CuSbS3 (R-3, No. 148), (11-20)-oriented surface, top layer S, then 2 S and Cu2Sb2, from the bulk band edges by hybrid DFT (HSE06) => surface electron affinity χ 5.56 eV
CdHg2ZnS4 (P3m1, No. 156), (11-20)-oriented surface, 10.1 Å thick film by GAM => surface electron affinity χ 4.41 eV
swedenborgite NaBe4SbO7, (0001)-oriented surface, top layer Be, then NaO3, from the bulk band edges by hybrid DFT (HSE06) => surface electron affinity χ 0.99 eV
CrMoO4F (P4/nmm, No. 129), (100)-oriented surface, top layer O, then CrMoO2F, from the bulk band edges by r2SCAN+U => surface electron affinity χ 5.01 eV
YAgS2 (Pnma, No. 62), (100)-oriented surface, top layer S, then Ag, from the bulk band edges by DFT (r2SCAN) => surface electron affinity χ 4.08 eV
wurtzite BeTe, (11-20)-oriented surface, top layer BeTe, then BeTe, from the bulk band edges by DFT (r2SCAN) => surface electron affinity χ 2.70 eV
BaBi2F8 (C2/m, No. 12), (001)-oriented surface, top layer half a plane of BaF2, then F, from the bulk band edges by DFT (r2SCAN) => surface electron affinity χ 1.89 eV
monoclinic Y2O3, (100)-oriented surface, top layer O, then Y, from the bulk band edges by DFT (r2SCAN) => surface electron affinity χ 0.98 eV; vs measured: Y2O3 (Ia-3): surface electron affinity 1.84 eV
Ag3SbF12 (P-1, No. 2), (110)-oriented surface, top layer F, then F and 2 F, from the bulk band edges by DFT (r2SCAN) => surface electron affinity χ 8.13 eV
Cu2CdGeTe2Se2 (C2), (11-1) surface, ending in CuSe over CuTe, from the bulk band edges by r2SCAN+rVV10 => surface electron affinity χ 5.20 eV
Cu2GeSSe2 (Cmc21), (100) surface, 17.3 Å film by HSEsol+SOC => surface electron affinity χ 4.20 eV
rhombohedral K2Sn2O3, (01-12)-oriented surface, top layer Sn2O2, then K2O, from the bulk band edges by DFT (r2SCAN) => surface electron affinity χ 2.22 eV
Ag3NbSe2S2 (Cmm2, No. 35), (111)-oriented surface, top layer AgSe (out of Ag2Se), then AgNbSeS, from the bulk band edges by hybrid DFT (HSE06) => surface electron affinity χ 3.01 eV
BaHf2O5 (C2/m, No. 12), (100)-oriented surface, top layer O, then BaO, from the bulk band edges by DFT (r2SCAN) => surface electron affinity χ 2.59 eV
Al2Te5 (C2/m), (10-1) surface, ending in half a plane of Te over Te and Te, from the bulk band edges by r2SCAN+rVV10 => surface electron affinity χ 3.74 eV
AlCrSbO6 (P42nm), (100) surface, ending in 3 O over AlCrSb, from the bulk band edges by r2SCAN+U => surface electron affinity χ 7.28 eV